{"formula": "10H-ZnS", "sg": "P6₃mc", "xc": "Stillinger-Weber (force field)", "volume of the unit cell [Å³]": 395.0, "number of formula units Z": 10}
{"formula": "iron iridium manganese silicide Fe₄IrMnSi₂", "sg": "P4̄m2", "xc": "DFT (PBEsol)", "volume of the unit cell (8 atoms) [Å³]": 89.90, "volume per atom [Å³]": 11.24}
{"formula": "Sb2TeO8", "sg": "P21/c", "xc": "r²SCAN+rVV10", "volume of the unit cell (22 atoms) [Å³]": 249.5}
{"formula": "L12 Ni₃Co", "sg": "Pm3̄m", "xc": "r2SCAN meta-GGA", "volume of the unit cell (Z = 1) [Å³]": 42.44}
{"formula": "Ni-Au-In-Sn compound Ni₈AuInSn₂", "sg": "P3m1", "xc": "r2SCAN meta-GGA", "volume of the unit cell [Å³]": 161.3, "number of atoms in the cell": 12, "volume per atom [Å³]": 13.44}
{"formula": "magnesium manganese nitride MgMn₂N₂", "sg": "C2/m", "xc": "r2SCAN meta-GGA", "volume of the unit cell (10 atoms) [Å³]": 104.9}
{"formula": "CaSb₂F₁₂", "sg": "P1̄", "xc": "r²SCAN+rVV10", "volume of the unit cell [Å³]": 212.7, "number of formula units Z": 1, "volume per atom [Å³]": 14.18}
{"formula": "BaTiO2S", "sg": "P4/mmm", "xc": "CHGNet 0.3.0 (machine-learned potential)", "volume of the unit cell (Z = 1) [Å³]": 81.98}